Computed values

- Mg3ZnTe4 (#215), point defect Al_Mg: DFT-HSE06 E(1+/1−) - E_VBM 2.63 eV, E_CBM - E(1+/1−) 0.19 eV
- GeSiS3 (P21/c), S on Si's site: r2SCAN+rVV10 with HSE06 band edges E(2+/1+) - E_VBM 0.37 eV, E_CBM - E(2+/1+) 2.53 eV, E(1+/0) - E_VBM 0.63 eV, donor ionization energy (1+/0) 2.27 eV, E(1−/2−) - E_VBM 1.60 eV, E_CBM - E(1−/2−) 1.30 eV
- W3Te2Se4 (#187), point defect Nb_W, site 2h at 1/3 2/3 0.33: r2SCAN+rVV10 with HSE06 band edges acceptor ionization energy (0/1−) 0.08 eV, E_CBM - E(0/1−) 1.01 eV
- glassy Si0.3333O0.6667, point defect Hf_Si, mean over sites: DFT-HSE06 (remark: this method failed its lab check; a learned potential made the glass; HSE06 spreads holes too much in silica) E(1+/0) - E_VBM 0.03 eV, donor ionization energy (1+/0) 7.46 eV, acceptor ionization energy (0/1−) 7.41 eV, E_CBM - E(0/1−) 0.08 eV
- Li4UO5 (#87), point defect Ta_U: DFT-HSE06 E(1+/1−) - E_VBM 0.96 eV, E_CBM - E(1+/1−) 3.08 eV
- BaSr2As2 (#164), point defect O_As: DFT-HSE06 E(1+/0) - E_VBM 1.58 eV, donor ionization energy (1+/0) 0.45 eV
- TiSnO4 (Cm), N on O's site, site 2a at 0.79 0 0.45: r2SCAN with HSE06 band edges acceptor ionization energy (0/1−) 1.77 eV, E_CBM - E(0/1−) 1.90 eV
- Ca4(CN2)N2 (#62), point defect V_N, site 4c at 0.5 0.25 0.62: DFT-HSE06 (remark: further charges may be stable) E(2+/1+) - E_VBM 1.06 eV, E_CBM - E(2+/1+) 1.73 eV
- InGa7N8 (#8), point defect C_N, site 2a at 0.69 0 0.0: DFT-HSE06 (remark: further charges may be stable) acceptor ionization energy (0/1−) 0.73 eV, E_CBM - E(0/1−) 1.97 eV
- monoclinic hafnium oxide, W_Hf–V_Hf: DFT-HSE06 (remark: W_Hf–v_Hf(+2) can rearrange into a lower defect; the host may rearrange around W_Hf–v_Hf(+2); a lower state of W_Hf–v_Hf(+2) may be missing; the host may rearrange around W_Hf–v_Hf(+1); W_Hf–v_Hf can rearrange into a lower defect) E(2+/1+) - E_VBM 0.89 eV, E_CBM - E(2+/1+) 4.80 eV
- glassy Zr0.3333O0.6667, point defect Se_Zr, mean over sites: DFT-r2SCAN (remark: the same calculation in HSE06 failed its lab check; a learned potential made the glass) E(2+/1+) - E_VBM 1.12 eV, E(1+/0) - E_VBM 0.29 eV, acceptor ionization energy (0/1−) 2.91 eV, E(2+/0) - E_VBM 0.70 eV
- Cu2CdSnSe2S2 (#5), point defect V_Cu: DFT-HSE06 acceptor ionization energy (0/1−) 0.04 eV, E_CBM - E(0/1−) 0.81 eV